Simulation summary

Crystal; Symmetry; Case; Theory; Remark; Result
CeCs2S2Cl2; I4/mmm; -; HSE06; -; theoretical bandgap energy 1.4 eV
Ag4SnSe5; I4/m; -; HSE06; -; theoretical fundamental gap including spin–orbit effects 0.00 eV
Pd9Sn2Te; P4/mmm; -; r2SCAN; -; "imaginary dielectric function ε2 (interband only) at 3 eV 11; imaginary dielectric function ε2 (interband only) at 5 eV 6.1"
V3MnAl2; P4mm; -; r2SCAN; -; "average Bader volume of V 13.5 Å3; average Bader volume of Mn 16.2 Å3; average Bader volume of Al 14.4 Å3"
BiLaBa; I4/mmm; -; r²SCAN+rVV10; -; "shear modulus G 16.9 GPa; E 43.3 GPa; Poisson's ratio ν 0.28; ρ_calc 6.81 g/cm3; bulk modulus of elasticity 32.8 GPa; elastic anisotropy (universal index) 0.28"
C4H4BrN2NaO3; C2/c; V(C), Wyckoff position 8f (0.21, 0.05, 0.67), chemical potentials set by the host's decomposition products; r²SCAN+rVV10 with HSE06 band edges; -; "energy of formation for net charge +2 with the electron chemical potential at the VBM 0.35 eV; energy of formation for net charge 0 with the electron chemical potential at the VBM 0.61 eV; energy of formation for net charge -1 with the electron chemical potential at the VBM 4.97 eV; energy of formation for net charge -2 with the electron chemical potential at the VBM 9.88 eV"
InAsSe3; C2/m; Se(i), under the most favorable growth conditions for the defect; r²SCAN+rVV10 with HSE06 band edges; further charges may be stable; "energy of formation for net charge 0 with the electron chemical potential at the VBM -0.03 eV; energy of formation for net charge -2 with the electron chemical potential at the VBM 1.46 eV"
Rh3AgCu2Al2; Pmmm; -; r2SCAN; -; formation energy per atom -0.5 eV/atom
CdHg4S4Se; R3m; -; r2SCAN; -; formation energy per atom -0.3 eV/atom
NiInF3; Pm-3m; -; r2SCAN; -; theoretical bandgap energy 1.6 eV
CsCaGaTe3; Cmcm; -; r²SCAN+rVV10; -; "EFG tensor eigenvalue Vzz for Cs 2.97 ×10²¹ V/m²; EFG asymmetry (Cs) 0.20; unsigned quadrupole coupling constant (QCC) of Cs 0.246 MHz; highest NQR transition frequency for Cs 0.053 MHz; EFG tensor eigenvalue Vzz for Ca 1.06 ×10²¹ V/m²; EFG asymmetry (Ca) 0.40"
Sb2S3; R-3m; -; HSE06+SOC; -; "thermoelectric power of the undoped crystal at 600 K -178 uV/K; thermoelectric power of the undoped crystal at 900 K -90 uV/K"